Calculated properties

rhombohedral LiSScSe in #160 by r²SCAN → average volume per atom 19.2 A^3/atom
rhombohedral Cu$_3$Rh$_2$ in #166, +1% equibiaxial strain in (0001) by r2SCAN+SOC → average volume per atom 12.7 A^3/atom
trigonal CuPd$_2$Pt$_3$ in #164, external pressure of 6 GPa by PBEsol → average volume per atom 14.0 A^3/atom
orthorhombic GaGeNY$_4$ in #63 by r²SCAN → average volume per atom 23.1 A^3/atom